Q: What does DFT-r2SCAN give for Fe6Ga2B (P-62m)?
A: The bulk modulus B is 161 GPa.

Task: estimate the DFT-r2SCAN result for MnSn4 (I4/mmm, No. 139).
Answer: bulk modulus B 54 GPa

Task: estimate the r2SCAN+rVV10 result for the CoSi (111)/GaGeTe (0001) interface.
Answer: minimum interfacial distance 2.51 Å and interface dipole potential step ΔV 0.792 eV

Q: What does DFT-r2SCAN give for GdTl (P4/mmm, No. 123)?
A: The bare conduction-electron plasma energy Ep is 4.09 eV, the minimum Drude plasma frequency over polarization directions is 2.16 eV, the ħω of the lowest plasmon is 11.44 eV, the total solar absorptance of an opaque surface is 43 %, the daylight transmission at 10 nm thickness is 22 % and the hyperbolic spectral bandwidth Δ(ħω) is 0.00 eV.

Task: estimate the DFT-r2SCAN result for BaCoN (Pnma).
Answer: computed smallest valence-to-conduction band separation at the same k-point 0.26 eV

Q: What does DFT-r2SCAN give for Mg3AsN (P4/mbm, No. 127)?
A: The heat of formation is -0.89 eV/atom.

Q: What does BEEF-vdW give for K2BeO2 (I4/mmm, No. 139)?
A: The heat of formation is -1.86 eV/atom.

Task: estimate the DFT-r2SCAN result for MgPd2ZnGa (P21/m, No. 11).
Answer: worst-axis ρ0λ 17.0 ×10⁻¹⁶ Ω m²